First-principles data

- Rb3Zn2PdF9 [P-3m1]: r²SCAN hole mass (in the ab plane) 2.2 m_e
- monoclinic LiNa2BO3 [C2]: r²SCAN hole mass (at 12° from c) 8.2 m_e, hole mass (at 12° from the normal to the bc plane) 11 m_e, hole mass (along b) 11 m_e
- monoclinic tetraboron carbide [Cm]: r²SCAN hole mass (at 13° from the normal to the bc plane) 0.37 m_e, hole mass (along b) 0.59 m_e, hole mass (at 13° from c) 1.3 m_e
- trigonal FeYPoO6 [P-31c]: r2SCAN+U hole mass (in the ab plane) 7.4 m_e, hole mass (along c) 12 m_e
- monoclinic Be2MgRb2Se4 [C2/m]: r²SCAN hole mass (along b) 0.31 m_e, hole mass (at 4° from the normal to the bc plane) 14 m_e, hole mass (at 4° from c) 33 m_e
- trigonal ThPdTe2 [P3m1]: r2SCAN+rVV10 hole mass (in the ab plane) 1.5 m_e, hole mass (along c) 0.50 m_e
- triclinic Ce3Cs2Br8 [P-1]: r2SCAN+U hole mass (at 5° from a) 1.9 m_e, hole mass (at 6° from b) 6.2 m_e, hole mass (at 6° from the normal to the ab plane) 25 m_e
- trigonal V2HoK2RbO8 [P-3m1]: r²SCAN hole mass (in the ab plane) 3.5 m_e, hole mass (along c) 3.6 m_e
- tetragonal TaMnRa2O6 [I4/mmm]: r2SCAN+U hole mass (in the ab plane) 2.9 m_e, hole mass (along c) 0.37 m_e
- triclinic C10H14Cl2N8O3 [P-1]: r2SCAN+rVV10 hole mass (at 10° from [1−10]) 4.3 m_e, hole mass (at 17° from the normal to the ab plane) 10 m_e
- orthorhombic RuGa2BiO8 [Cmmm]: r²SCAN hole mass (along a) 1.3 m_e, hole mass (along b) 5.2 m_e, hole mass (along c) 6.7 m_e
- rhombohedral HfNa2I6 [R-3]: r2SCAN+rVV10 hole mass (in the ab plane) 1.9 m_e, hole mass (along c) 0.39 m_e
- tetragonal AcLiOS [P4/nmm]: r²SCAN hole mass (in the ab plane) 1.9 m_e, hole mass (along c) 1.9 m_e
- monoclinic ytterbium orthotantalate [C2/c]: r²SCAN hole mass (at 5° from the normal to the bc plane) 2.2 m_e, hole mass (at 5° from c) 5.7 m_e, hole mass (along b) 10 m_e
- trigonal CrGdSeO6 [P-31c]: r2SCAN+U hole mass (in the ab plane) 7.3 m_e, hole mass (along c) 11 m_e
- triclinic C12H24Cl2CuN4O18Sr2 [P-1]: r2SCAN+rVV10 hole mass (along [1−10]) 19 m_e